Simulation summary

PET-OMat-S (machine-learned potential) gives Mg₂CdZn₂S₅ [R3m, No. 160] a unit cell volume (hexagonal axes) of 675.3 Å³ and a number of formula units Z of 3.
PBE predicts that Rb₂TlScCl₆ [Fm3̄m, No. 225] has a cell volume V (40 atoms) of 1374 Å³ and a volume per atom of 34.35 Å³.
r²SCAN+rVV10 predicts that Ge₃S₅ [P2₁/c, No. 14] has a cell volume V of 1537 Å³, a number of formula units Z of 8 and a volume per atom of 24.01 Å³.
PBEsol predicts that Al₃AsSb₂ [Imm2, No. 44] has a volume of the unit cell (12 atoms) of 322.9 Å³.